Computed values

crystal	space group	theory	result
La4PdAg3	P4/mmm	PET-OMat-S (machine-learned potential)	volume of the unit cell 218.4 Å³; number of atoms in the cell 8
trigonal Hg$_2$Ag$_2$Sr$_3$P$_4$	P$\bar{3}$m1, no. 164	r²SCAN+rVV10	volume of the unit cell 256.6 Å³; number of atoms in the cell 11
Hf2NbTi5Si8	Pmm2	DFT (PBEsol)	volume of the unit cell 244.1 Å³; number of formula units Z 1
trigonal BiTeI	P3m1, no. 156	SCAN	volume of the unit cell (Z = 1) 118.6 Å³; volume per atom 39.53 Å³